Calculated properties

We ran r2SCAN+SOC on CoCu7 (space group Fm-3m) and found that its orbital moments (spins along c, Co) is 0.071 μB and its orbital moments (spins along a, Co) is 0.071 μB. When HfCoCuIn (space group No. 216) is calculated with r2SCAN+SOC, the orbital moments (spins along [1 −1 1], Co) is 0.075 μB, the orbital moments (spins along [110], Hf) is 0.001 μB and the orbital moments (spins along [110], Co) is 0.082 μB. When W₈Mn (space group No. 139) is calculated with r2SCAN+SOC, the orbital moments (spins along c, Mn) is 0.122 μB and the orbital moments (spins along [110], Mn) is 0.112 μB. When CaMnFeC₂ (space group No. 119) is calculated with r2SCAN+SOC, the orbital moments (spins along a, Fe) is 0.036 μB. When NiRh₄ZnGa₂ (space group No. 123) is calculated with r2SCAN+SOC, the orbital moments (spins along c, Ni) is 0.081 μB and the orbital moments (spins along a, Ni) is 0.088 μB. We ran r2SCAN+SOC on vacancy-ordered double perovskite Cs₂RuBr₆ and found that its orbital moments (spins along [1 0.14 −1], Ru) is 0.155 μB, its orbital moments (spins along [1 0.14 −1], Br) is 0.008 μB, its orbital moments (spins along [−0.07 1 0.07], Ru) is 0.179 μB and its orbital moments (spins along [−0.07 1 0.07], Br) is 0.007 μB.